Computed values

crystal; space group; functional; result
NaBaP; P-62m; r²SCAN+rVV10; "electron mass (in the ab plane) 0.76 m_e; electron mass (along c) 0.24 m_e"
Mg₂Si(110) [Fm3̄m]/CuInSe₂(101) [I4̄2d] interface; -; r²SCAN+rVV10 with HSE06 band edges; "valence offset (film less substrate) 0.60 eV; conduction offset (film less substrate) 0.40 eV"